DFT results

According to r2SCAN+rVV10, monoclinic Tl2HfBr4F2 [C2/m, monoclinic] has a distance to the next valence band of 0.11 eV.

According to r²SCAN, kesterite-type Cu2ZnSnSe4 (+1.5% shear strain between [110] and [001]) has an energy relative to the unstrained cell of 0.609 meV/atom and a shear stress of 0.564 GPa.

According to r²SCAN, tetragonal Zr4AuZn [P4/mmm, tetragonal] has an interband ε2 (3 eV) of 15 and an interband ε2 (5 eV) of 7.9.

At the BEEF-vdW level, W-site As in wolframite NiWO4 (25% As) (remark: not the ground state) shows a net spin moment of the cell of 7 μB and a largest spin moment on one atom of 1.517 μB.

According to r²SCAN, tetragonal ZrTaAu [P4/nmm, tetragonal] has an absorption of a small sphere in water (400 to 700 nm) of 11 μm²/μm³ and an absorption of a small sphere in water (700 to 1350 nm) of 5.8 μm²/μm³.

According to r2SCAN+U, triclinic In2CrO3 [P-1, triclinic] has a density of 6.28 g/cm³, an energy above competing phases of 63 meV/atom and a states at Fermi level of 0.07 per eV per atom.

At the r2SCAN+rVV10 level, tetragonal NaAgSnTe2 [P4/nmm, tetragonal] shows a net moment of 0.00 μB per atom.

At the TM level, a neutral missing W atom (next to 6 Se) in hexagonal TaW3Se6Te2 [P-6m2, hexagonal] (36-atom cell, from the pure elements) (remark: doubtful: it includes the strain energy of another functional's geometry) shows a defect formation energy of 4.83 eV.

According to r²SCAN, monoclinic CdIn2GeSbAs3 [Cm, monoclinic] (-0.75% uniaxial strain along [010]) has a lowest optical phonon at the zone centre (negative if imaginary) of 45.31 cm⁻¹.

At the HSE06+SOC level, orthorhombic Ca3P4 [Fdd2, orthorhombic] shows a undoped conductivity over relaxation time (900 K) of 0.0018 ×10¹⁸ per Ω m s.

At the r²SCAN level, trigonal Cu3Ga2 [P-3m1, trigonal] shows an energy of formation of -0.08 eV per atom.

According to r2SCAN with HSE06's shift, a-Sb0.21Te0.79 (remark: a learned potential made the glass) has a refractive index at 1550 nm of 5.219.

According to r²SCAN, trigonal CaMg2S3 [P-3m1, trigonal] has an electron density of states mass of 1.2 m_e, an effective density of conduction states at 300 K of 3.5e+19 per cm³, a distance to the next conduction band of 0.74 eV, a hole mass of 0.82 m_e, a hole density of states mass of 0.98 m_e and an effective density of valence states at 300 K of 2.4e+19 per cm³.

At the WC level, tetragonal ScTa3Nb4 [P4/mmm, tetragonal] shows a calculated band gap of 0.00 eV.

According to r²SCAN, tetragonal Sr2Ca2In2N [I41/amd, tetragonal] has a bulk modulus of 42 GPa.

According to r²SCAN, rhombohedral Zr6CON2 [R3, rhombohedral] has an elastic constant (C11) of 345 GPa, an elastic constant (C12) of 123 GPa, an elastic constant (C13) of 114 GPa, an elastic constant (C33) of 352 GPa, an elastic constant (C44) of 112 GPa and an elastic constant (C14) of -3.5 GPa.

According to r2SCAN+rVV10, a-In0.09Se0.91 (remark: a learned potential made the glass) has a density of 4.49 g/cm³.

At the HSE06 level, K3Ag3P2 [R-3m] shows a calculated band gap of 1.73 eV.

According to r²SCAN, monoclinic La2Mn2C3 [C2/m, monoclinic] has a resistivity times mean free path along worst axis of 42.5 ×10⁻¹⁶ Ω m².

At the r²SCAN level, Ca4Si2O7F2 [P21/c] shows a bulk over shear modulus of 1.81, a longitudinal sound speed of 7.37 km/s, a transverse sound speed of 4.15 km/s, a mean sound speed of 4.62 km/s, a Debye temperature of 577 K and a minimum lattice thermal conductivity of 1.5 W/(m K).

At the r²SCAN level, monoclinic Sr2Tc2Ge2N [C2/m, monoclinic] shows a mean Bader basin volume (Sr) of 18.7 Å³, a mean Bader basin volume (Tc) of 19.6 Å³, a mean Bader basin volume (Ge) of 25.7 Å³ and a mean Bader basin volume (N) of 14.1 Å³.

At the PET-MAD-S 1.6 (machine-learned potential) level, a (100) slab of tetragonal BeAg2SnTe4 [I-42m, tetragonal] (9.1 Å film) shows a surface energy of 0.54 J/m².

According to r²SCAN, NiRh4CuGa2 [P4/mmm] has a site moments (Ni) of 1.15 μB and a site moments (Rh) of 0.36 μB.

According to r2SCAN+rVV10, tetragonal Cu2MoSe4 [I-42m, tetragonal] (at 300 K) has a lattice thermal conductivity (a) of 6.7 W/(m K), a lattice thermal conductivity (b) of 6.7 W/(m K) and a lattice thermal conductivity (c) of 1.4 W/(m K).